First-principles data

Crystal; Symmetry; Case; Theory; Remark; Result
Sc₂LuAlO₆; No. 148; -; DD-r2SCANH; -; calculated lowest direct band-gap energy E_dir 7.438 eV
Hf2AlSi2; Immm; +1.6% biaxial strain in the (010) plane; hybrid DFT (HSE06); -; calculated bandgap 0.00 eV
Fm-3m Ar(111)/P-3m1 SrMg₂N₂(0001) interface; -; -; r2SCAN+rVV10; -; "work per unit area to separate the interface into two free surfaces 0.137 J m-2; minimum distance across the interface d_min 3.17 angstrom; interface dipole (ID) -0.748 eV"
Ti₃Pd₂Cu; No. 65; -; DFT (r2SCAN); -; "modulus of the copper nuclear quadrupole coupling e²Qq/h 10.9 MHz; highest nuclear quadrupole resonance frequency of copper 5.64 MHz"
ZnSc8Ti9N18; R-3m; -; DFT (r2SCAN); -; "optical transmission window width above the lowest-energy plasmon 0.00 eV; spectral bandwidth of optical hyperbolicity 0.00 eV; CIELAB chroma C*ab 6; L* colour parameter 51; a* (redness/greenness) -2; b* component in CIE L*a*b* color space -6"
LaS2; Pnma; -; DFT (r2SCAN); -; r2SCAN gap without SOC 0.92 eV
C₈H₁₆O₅Sn; No. 15; -; r2SCAN+rVV10; -; "b-axis hole effective mass 1.1 m_e; mh* (17° from c) 9.3 m_e; effective mass of holes at 17° to the bc-plane normal 9.7 m_e"
CaRhSb₂; No. 160; Cd_Sb (site 2 of 2), site fraction 1/16; BEEF-vdW; doubtful: it includes the strain energy of another functional's geometry; substitution energy 0.84 eV
Ba₃O₂S; No. 164; -; DFT (r2SCAN); -; "modulus of the sulfur nuclear quadrupole coupling e²Qq/h 2.41 MHz; highest nuclear quadrupole resonance frequency of sulfur 1.21 MHz"
AgMgBr4; P-1; -; r2SCAN+rVV10; -; net magnetization 0.00 μ_B/atom
ordered Mg₀.₅Cd₀.₅S; No. 115; -; hybrid DFT (HSE06); -; calculated bandgap 3.18 eV
V₄Pt₂CN; No. 164; -; DFT (r2SCAN); metallic, and in good metals electrons carry most of the heat; "ratio of bulk to shear moduli (K/G) 2.02; longitudinal wave speed cL 6.12 km/s; vt 3.34 km/s; mean acoustic wave velocity 3.73 km/s; ΘD 490 K; κL,min 1.4 W/mK"
lithium copper vanadate; No. 74; -; DFT (r2SCAN); -; "E_hull 5 meV/atom; E_coh per atom 5.10 eV/atom; D_calc 4.34 g/cc"
CuNOF₆ (011) surface; No. 5; -; r2SCAN+U+rVV10; -; surface energy γ 0.04 J m-2
SrPd5Bi2; Immm; -; DFT (r2SCAN); -; "electron occupation of the 4d subshell per palladium atom 9.4; barycentre of the filled part of the Pd 4d band referenced to the Fermi energy -2.71 eV; electron occupation of the 6s subshell per bismuth atom 1.7; barycentre of the filled part of the Bi 6s band referenced to the Fermi energy -11.44 eV; electron occupation of the 6p subshell per bismuth atom 3.3; barycentre of the filled part of the Bi 6p band referenced to the Fermi energy -3.52 eV"
C₂₄H₁₈Cu₂I₂N₄O₃; No. 5; -; r2SCAN+rVV10; -; "zz component of the Cu electric-field-gradient tensor in its principal axis system -5.51 ×10²¹ V/m²; electric field gradient asymmetry η at the copper nucleus 0.38; modulus of the copper nuclear quadrupole coupling e²Qq/h 29.3 MHz; highest nuclear quadrupole resonance frequency of copper 15.0 MHz; zz component of the I electric-field-gradient tensor in its principal axis system -26.3 ×10²¹ V/m²; electric field gradient asymmetry η at the iodine nucleus 0.70"